First-principles data

Y$_2$CuZn$_2$ [C2/m] / r2SCAN / average QTAIM charge of Y 1.53 e / average QTAIM charge of Cu -0.93 e / average QTAIM charge of Zn -1.07 e
Ca$_2$NiPt$_4$Sn$_3$ [P$\bar{4}$m2] / r2SCAN / average QTAIM charge of Ca 1.44 e / average QTAIM charge of Ni 0.02 e / average QTAIM charge of Pt -1.12 e / average QTAIM charge of Sn 0.53 e
IrCu$_4$Zn$_4$ [I4/mmm] / r2SCAN / average QTAIM charge of Ir -0.96 e / average QTAIM charge of Cu -0.07 e / average QTAIM charge of Zn 0.31 e
BiO$_2$ [C2/c] / r2SCAN / average QTAIM charge of Bi 2.32 e / average QTAIM charge of O -1.16 e
RbNaTaBr$_6$ [P$\bar{3}$1c] / r²SCAN+rVV10 / average QTAIM charge of Rb 0.86 e / average QTAIM charge of Na 0.87 e / average QTAIM charge of Ta 2.09 e / average QTAIM charge of Br -0.64 e
PdAsSe [P213] / r2SCAN / average QTAIM charge of Pd 0.05 e / average QTAIM charge of As 0.28 e / average QTAIM charge of Se -0.33 e
La8MgCu2 [C2/m] / r2SCAN / average QTAIM charge of La 0.54 e / average QTAIM charge of Mg -0.87 e / average QTAIM charge of Cu -1.71 e
Cs$_2$Ag$_2$ZrSe$_4$ [C222] / r²SCAN+rVV10 / average QTAIM charge of Cs 0.80 e / average QTAIM charge of Ag 0.19 e / average QTAIM charge of Zr 1.86 e / average QTAIM charge of Se -0.96 e
Pd2RhSe6 [C2/m] / r²SCAN+rVV10 / average QTAIM charge of Pd 0.29 e / average QTAIM charge of Rh 0.33 e / average QTAIM charge of Se -0.15 e
Pd$_{14}$CuAg [Amm2] / r2SCAN / average QTAIM charge of Pd -0.03 e / average QTAIM charge of Cu 0.29 e / average QTAIM charge of Ag 0.13 e
Sr$_2$Pt$_2$Ag [C2/c] / r2SCAN / average QTAIM charge of Sr 1.36 e / average QTAIM charge of Pt -1.15 e / average QTAIM charge of Ag -0.41 e
C$_{12}$H$_{20}$Cl$_2$PtS$_2$ [P2$_1$/c] / r²SCAN+rVV10 / average QTAIM charge of Pt 0.43 e / average QTAIM charge of C -0.02 e / average QTAIM charge of H 0.04 e / average QTAIM charge of S 0.03 e / average QTAIM charge of Cl -0.53 e
RbLa$_2$Br$_7$ [Cmmm] / r²SCAN+rVV10 / average QTAIM charge of Rb 0.91 e / average QTAIM charge of La 2.02 e / average QTAIM charge of Br -0.71 e
HfZr2Ni3PdAs4 [Pm] / r2SCAN / average QTAIM charge of Hf 1.64 e / average QTAIM charge of Zr 1.65 e / average QTAIM charge of Ni -0.22 e / average QTAIM charge of Pd -0.43 e / average QTAIM charge of As -0.96 e
CsErSiS$_4$ [P2$_1$2$_1$2$_1$] / r²SCAN+rVV10 / average QTAIM charge of Cs 0.84 e / average QTAIM charge of Er 2.00 e / average QTAIM charge of Si 2.71 e / average QTAIM charge of S -1.39 e
ScMgRhIr [F-43m] / r2SCAN / average QTAIM charge of Sc 1.60 e / average QTAIM charge of Mg 1.60 e / average QTAIM charge of Rh -1.27 e / average QTAIM charge of Ir -1.94 e
ZrRu$_5$Al$_4$ [P4/mmm] / r2SCAN / average QTAIM charge of Zr 1.52 e / average QTAIM charge of Ru -1.88 e / average QTAIM charge of Al 1.97 e
Ru2AuAl3 [Cmmm] / r2SCAN / average QTAIM charge of Ru -2.19 e / average QTAIM charge of Au -1.78 e / average QTAIM charge of Al 2.05 e
C$_3$H$_{10}$N$_{10}$O [P$\bar{1}$] / r²SCAN+rVV10 / average QTAIM charge of C 1.19 e / average QTAIM charge of H 0.36 e / average QTAIM charge of O -0.67 e / average QTAIM charge of N -0.65 e
C13H10CuN2O4 [P21] / r²SCAN+rVV10 / average QTAIM charge of N -1.31 e / average QTAIM charge of H 0.07 e / average QTAIM charge of Cu 1.24 e / average QTAIM charge of C 0.42 e / average QTAIM charge of O -1.22 e
Y2Ti2O5Se2 [I4/mmm] / r2SCAN / average QTAIM charge of Y 2.08 e / average QTAIM charge of Ti 2.32 e / average QTAIM charge of O -1.26 e / average QTAIM charge of Se -1.25 e
Ba$_2$IrAgC [P4/mmm] / r2SCAN / average QTAIM charge of Ba 1.29 e / average QTAIM charge of Ir -0.60 e / average QTAIM charge of Ag -0.82 e / average QTAIM charge of C -1.15 e
PtInGe [P4/nmm] / r2SCAN / average QTAIM charge of Pt -1.17 e / average QTAIM charge of In 0.65 e / average QTAIM charge of Ge 0.52 e
ScTiB3 [Cmcm] / r2SCAN / average QTAIM charge of Sc 1.59 e / average QTAIM charge of Ti 1.37 e / average QTAIM charge of B -0.99 e
YIrGa$_5$ [P4/mmm] / r2SCAN / average QTAIM charge of Y 1.53 e / average QTAIM charge of Ir -1.47 e / average QTAIM charge of Ga -0.01 e
NaPuTeSe [R3m] / r²SCAN+rVV10 / average QTAIM charge of Na 0.86 e / average QTAIM charge of Pu 1.66 e / average QTAIM charge of Te -1.21 e / average QTAIM charge of Se -1.31 e
Ba$_3$Zn$_2$In$_2$ [C2/m] / r2SCAN / average QTAIM charge of Ba 1.14 e / average QTAIM charge of Zn -0.63 e / average QTAIM charge of In -1.08 e
C$_{12}$H$_{13}$ClN$_2$OS [P$\bar{1}$] / r²SCAN+rVV10 / average QTAIM charge of C 0.24 e / average QTAIM charge of H 0.09 e / average QTAIM charge of O -1.21 e / average QTAIM charge of N -1.27 e / average QTAIM charge of S -0.05 e / average QTAIM charge of Cl -0.24 e
C$_{20}$H$_{16}$N$_{14}$Ni [P$\bar{1}$] / r²SCAN+rVV10 / average QTAIM charge of Ni 1.30 e / average QTAIM charge of C 0.56 e / average QTAIM charge of N -1.02 e / average QTAIM charge of H 0.12 e
Ti$_2$Mo$_4$Sn$_3$C$_3$ [C2/c] / r2SCAN / average QTAIM charge of Ti 1.50 e / average QTAIM charge of Mo 0.84 e / average QTAIM charge of Sn -0.47 e / average QTAIM charge of C -1.66 e
Ti$_4$MnFe$_3$ [P4/mmm] / r2SCAN / average QTAIM charge of Ti 1.26 e / average QTAIM charge of Mn -1.13 e / average QTAIM charge of Fe -1.31 e
Sr3Ni2Ga3 [C2/m] / r2SCAN / average QTAIM charge of Sr 1.30 e / average QTAIM charge of Ni -0.72 e / average QTAIM charge of Ga -0.82 e